DFT results

crystal  space group  functional  remark  result
Cd2SnSiAs4  I-4  HISS  -  volume of the unit cell 410.4 Å³; number of formula units Z 2; volume per atom 25.65 Å³
Au4AgGa  Cmmm  PET-MAD-S 1.6 (machine-learned potential)  -  volume of the unit cell (Z = 2) 209.3 Å³
PbZn3TeS3  Pm  r²SCAN50  -  volume of the unit cell 193.5 Å³; number of formula units Z 1
CaMg2Au  Cmcm  r2SCAN  -  volume of the unit cell 381.8 Å³; number of atoms in the cell 16
Ni4Pt4Cu6Sb5  I-4  r2SCAN  -  volume of the unit cell 563.9 Å³; number of formula units Z 2
SeS2 (selenium disulfide)  C2  MACE-MPA-0+D3(BJ) (machine-learned potential)  doubtful: it relaxed to a cell whose proportions differ from the given one's by over 8%  volume of the unit cell 163.4 Å³; number of atoms in the cell 6
SnSSe  Cm  r²SCAN+D3(BJ)  -  volume of the unit cell 445.1 Å³; number of atoms in the cell 18; volume per atom 24.73 Å³
W  Fm-3m  CHGNet 0.3.0 (machine-learned potential)  -  volume of the unit cell 66.07 Å³; number of atoms in the cell 4
HgN2  C2/m  r2SCAN  -  volume of the unit cell (Z = 2) 149.6 Å³; volume per atom 24.93 Å³
La2Lu2Si2O  I4/mmm  SevenNet-l3i5 (machine-learned potential)  -  volume of the unit cell (14 atoms) 322.4 Å³
InAl3As2Sb2  R3m  r2SCAN  -  volume of the unit cell (hexagonal axes, 24 atoms) 659.2 Å³
Ba2ZrNbO6  Fm-3m  optB88-vdW  -  volume of the unit cell (Z = 4) 576.5 Å³; volume per atom 14.41 Å³
SrMn2P2O8  P-3  PBE+U  -  volume of the unit cell (Z = 1) 201.2 Å³; volume per atom 15.48 Å³
pyrite titania  -  rigid-ion Morse (force field)  -  volume of the unit cell (12 atoms) 119.1 Å³
CoCu3  Pm-3m  PBE  -  volume of the unit cell 47.04 Å³; number of formula units Z 1
HfNbCN  P3m1  r2SCAN  -  volume of the unit cell 45.64 Å³; number of formula units Z 1